With DFT-r2SCAN, we obtain for Ni2FeSe4 (100) (C2/m, monoclinic) (terminated by Ni over Se) a magnetization integrated within the sphere around each topmost Ni atom of 0.82 μ_B and a magnetization integrated within the sphere around each topmost Fe atom of 3.38 μ_B.
With DFT-r2SCAN, we obtain for LaCr6S8 (11-20) (R-3, rhombohedral) (terminated by S over CrS) a magnetization integrated within the sphere around each topmost Cr atom of 3.14 μ_B.
With r2SCAN+U, we obtain for the (001) surface of Sr2MnTeO6 (I4/m) (ending in half a plane of Sr over O) a magnetization integrated within the sphere around each topmost Mn atom of 3.98 μ_B.
With DFT-r2SCAN, we obtain for V4SiSb2 (101) (I4/mcm, tetragonal) (terminated by V over Sb) a magnetization integrated within the sphere around each topmost V atom of 2.07 μ_B.
Calculations on the (100) surface of MnFeCuGe2 (Pmma) (ending in half a plane of FeGe2 over MnCu) with DFT-r2SCAN yield a magnetization integrated within the sphere around each topmost Fe atom of 2.40 μ_B and a magnetization integrated within the sphere around each topmost Mn atom of 3.75 μ_B.